Simulation summary

Formula, Symmetry, Functional, Volume of the conventional unit cell [Å³], Number of formula units Z
W4B4Se11S, P-3m1, r2SCAN+rVV10, 744.8, 2